First-principles data

Compound; Symmetry; experiment; Theory; ΔEf [eV/atom]
Mg2GeO4; Imma; -; r²SCAN; -2.52
Eu2Pd6Si; R-3m; -; r²SCAN; -0.79
Gd2Ag2TeSe3; Cm; -; r²SCAN+rVV10; -1.31
Mg2Ga; P-62m; Mg2Ga (P-62c): formation enthalpy -35.1 kJ/mol (referred to solid Mg and solid Ga); PBEsol; -0.15